Mo2Nb3Ta2 [C2/m] | r2SCAN | ε_2 at 0.5 eV excluding the intraband (Drude) term 111 | ε_2 at 0.75 eV excluding the intraband (Drude) term 62 | ε_2 at 1 eV excluding the intraband (Drude) term 38 | ε_2 at 1.25 eV excluding the intraband (Drude) term 26 | ε_2 at 1.5 eV excluding the intraband (Drude) term 23 | ε_2 at 2 eV excluding the intraband (Drude) term 23
ordered MoSSe0.5Te0.5, isolated sheet, isotropic in-plane strain of +0.8% | G0W0+BSE | lowest direct exciton binding energy 0.479 eV | E_X (lowest bright state) 1.721 eV
ordered Sr2.5Ca1.5Mn3FeO12 [Pm] | r2SCAN+U | atomic volume 10.9 Å^3/atom
P63/mmc SrIn2P2(10-10) on Pm-3m BaSnO3(110) | r2SCAN+rVV10 | work of separation W_sep 1.03 J/m^2 | shortest distance across the interface 2.09 angstrom | interfacial dipole -1.18 eV
Ti2ZrS4Se2 [P3m1], +1% biaxial strain in the (0001) plane | r2SCAN+D3(BJ) | lowest Γ-point phonon frequency excluding acoustic modes (imaginary reported as negative) 25.66 1/cm
CoTi2 [I4/mcm] | BEEF-vdW | E_f -0.23 eV per atom
ZnAu3Ag2 [P4/mmm] | r2SCAN+rVV10 | calculated band gap 0.00 eV
Ir3Al on amorphous HfO2 | r2SCAN with HSE06 band edges (remark: a learned potential made the glass; doubtful) | p-SBH 3.441 eV
CuFe8 [I4/mmm] | r2SCAN | site-resolved magnetic moment (Cu) 0.16 μ_B
RbCdAuS2 [Pcca], electrons | r2SCAN + SOC | max. power factor/τ (Seebeck magnitude ≥ 100 μV/K, T = 600 K) 13 ×10¹⁰ W/(m K² s)
PdCrHf2 [P4/mmm] | r2SCAN | site-resolved magnetic moment (Hf) -0.20 μ_B | site-resolved magnetic moment (Cr) 1.71 μ_B
NaMnO2 [Pmmn] | r2SCAN+U shifted to the HSE06 gap | long-wavelength refractive index 1.97 | ε_inf 3.88 | n(589 nm) 2.02 | birefringence in the long-wavelength limit 0.320 | optical anisotropy Δn (589 nm) 0.354 | reciprocal dispersive power 24